Simulation summary

We ran r2SCAN on Ba3AgIn2 [Cmmm] and found that its heat of formation is -0.44 eV/atom.

We ran r2SCAN+rVV10 on trigonal CuNb4C2S4 [P3m1, no. 156] and found that its resistivity–mean free path product along the worst axis is 387 ×10⁻¹⁶ Ω m².

When orthorhombic BaLaAuSeS2 [Cmcm, no. 63] is calculated with r2SCAN+rVV10, the first-order pressure coefficient of the electronic gap is 6.0 meV/GPa, the calculated ∂Eg/∂(ln V) is -0.29 eV and the bulk modulus under hydrostatic loading is 48.1 GPa.

We ran r2SCAN+U+rVV10 on triclinic KCu2HfBr8 [P-1, no. 2] and found that its Curie–Weiss temperature is 138 K.

When trigonal ScAsS [P3m1, no. 156] (spin-orbit: if heavy) is calculated with r2SCAN, the logarithmic average phonon frequency ω_log is 18.9 meV, the r2SCAN London penetration depth λL in the clean limit, including any SOC correction is 104 nm, the ξ_clean (r²SCAN, incl. spin-orbit coupling correction, if any) is 420 nm, the spread of the SC gap Δ(k) over the FS (r2SCAN, incl. any SOC correction) is 114 % and the λ × mean-squared phonon energy from r2SCAN (SOC correction included, if any) is 236 meV².

When Cd substituting for Ca in SrCaSi4 [P-3m1] (1 in 4) is calculated with M06-SX, the density of states N(E) averaged over approximately EF ± 0.4 eV is 0.146 states/eV per atom.

When LaIr2Ge2 [P4/nmm] is calculated with linear response in r2SCAN, the e-ph coupling parameter λ from the r²SCAN meta-GGA is 0.60.

We ran HSE06 on a (100)-oriented surface of triclinic Ca2Bi2O5 [P-1, no. 2] (terminated by Bi over O, from the bulk band edges) and found that its conduction band minimum below the vacuum level is 1.25 eV.

We ran r2SCAN on cubic Y3Al [Pm-3m, no. 221] and found that its bulk modulus B0 is 49 GPa.

We ran r2SCAN+rVV10 on monoclinic LiCrP2S6 [C2/c, no. 15] and found that its energy above the ground-state hull is 0.0 meV per atom, its energy of cohesion is 3.82 eV/atom and its density is 2.55 g/cm³.

We ran r2SCAN with HSE06 band edges on antisite Bi on the Mg sublattice in orthorhombic BiMg2O2(PO4) [Pnma, no. 62] (site 4c at 0.41 0.25 0.8, in the growth that favours it most) (remark: further charges may be stable) and found that its ΔEf(q = +1) with the Fermi energy at the VBM is -1.77 eV, its ΔEf(q = 0) with the Fermi energy at the VBM is 2.37 eV, its ΔEf(q = -1) with the Fermi energy at the VBM is 6.50 eV, its ΔEf(q = -2) with the Fermi energy at the VBM is 11.61 eV and its ΔEf(q = -3) with the Fermi energy at the VBM is 16.76 eV.

We ran r2SCAN+rVV10 on the orthorhombic YGe(001)/cubic Cu3TaSe4(110) interface and found that its d_min (film–substrate) is 2.36 Å and its interface dipole Δ is -1.87 eV.